BeHg3SeTe3 in Amm2, at 2 GPa by r2SCAN meta-GGA → longest distance from Be to its first shell of neighbours 2.529 Å, change in volume -3.882 %